Computed values

PBEsol run on Bi1 O2 Sc2 (space group #139) finished: lowest optical phonon frequency at Γ (imaginary shown as negative) = 60.40 1/cm